## tetragonal Sc-Hf-Cu compound ScHf₃Cu₂ in P4mm
DFT-r2SCAN results
total spin moment per formula unit: 0.27 μB

## Heusler Co2MnSi in Fm-3m
DFT (LDA) results
total spin moment per formula unit: 4.98 μB

## tetragonal NpRu₂Si₂ (neptunium ruthenium silicide) in I4/mmm
MVS results
remark: other calculations of this phase find no net moment
total spin moment per formula unit: 3.19 μB

## cubic perovskite KCaCl₃
r2SCAN+rVV10 results
total spin moment per formula unit: 0.00 μB

## hexagonal Tm-Zr compound Tm₃Zr in P6₃/mmc
DFT-r2SCAN results
remark: 4f moments left out
total spin moment per formula unit: 1.63 μB

## millerite (NiS) in R3m
DFT-r2SCAN results
total spin moment per formula unit: 0.00 μB

## triclinic La₂ZnSiO₆ in P1̄
DFT-PBEsol results
total spin moment per formula unit: 0.00 μB

## anhydrite (CaSO₄) in Cmcm
DFT-r2SCAN results
total spin moment per formula unit: 0.00 μB

## tetragonal Zn₂GeSe₄ in P4̄2m
r2SCAN+rVV10 results
total spin moment per formula unit: 0.00 μB

## tetragonal PdSbO₄ in I4₁md
DFT-r2SCAN results
total spin moment per formula unit: 1.00 μB

## tetragonal Co-Mn-Ni compound CoMn₃Ni₄ in P4/mmm
PBEsol+SOC results
remark: not the ground state
total spin moment per formula unit: 7.74 μB

## GaAl3O6 in R-3
DFT-HSE06 results
total spin moment per formula unit: 0.00 μB

## rhombohedral LiAgBr₂ (lithium silver bromide) in R3̄m
DFT-r2SCAN results
total spin moment per formula unit: 0.00 μB

## Ag2ZrF7 in C2/c
r2SCAN+rVV10 results
remark: the magnetic order is undecided
total spin moment per formula unit: 1.0 μB

## tetragonal La-Y-Sc compound La₁₅Y₄Sc in P4/mmm
DFT-r2SCAN results
total spin moment per formula unit: 0.00 μB

## tetragonal CsHAs₂O₆ in I4̄
DFT-r2SCAN results
total spin moment per formula unit: 0.00 μB

## hexagonal Hf₃Al₃C₅ (hafnium aluminum carbide) in P6₃/mmc
DFT-r2SCAN results
total spin moment per formula unit: 0.00 μB

## tetragonal Sc-Ni compound Sc₄Ni₃ in I4/mmm
DFT-r2SCAN results
total spin moment per formula unit: 0.00 μB

## γ′-TiCo₃
AM05 results
total spin moment per formula unit: 2.26 μB

## Ba3Mg6Bi5Sb in P-3m1
DFT-r2SCAN results
total spin moment per formula unit: 0.00 μB

## hexagonal VMo₂P₃ (vanadium molybdenum phosphide) in P6̄2m
DFT-r2SCAN results
total spin moment per formula unit: 0.00 μB

## tetragonal Ti-Re-Be compound Ti₂ReBe in P4/mmm
DFT-r2SCAN results
total spin moment per formula unit: 0.00 μB

## orthorhombic NaLiUO₄ (sodium lithium uranium oxide) in Pmc2₁
DFT-r2SCAN results
total spin moment per formula unit: 0.00 μB

## triclinic LuMoO₄(IO₃) in P1̄
r2SCAN+D4 results
total spin moment per formula unit: 0.00 μB